Computed values

monoclinic Ni3PtSi4 (space group P21/m, #11)
functional: DFT (r2SCAN)
zero-point lattice expansion ΔV/V: 0.56 % of volume
volume V at room temperature: 12.86 Å^3/atom
density at room temperature: 7.80 g/cm3
static bulk modulus: 182 GPa
modulus of hydrostatic compression at a temperature of 0 K: 178 GPa
modulus of hydrostatic compression at a temperature of 300 K: 174 GPa